First-principles data

[PBEsol] Ta2GeSn (P3m1): unit cell volume = 87.83 Å³, number of formula units Z = 1, volume per atom = 21.96 Å³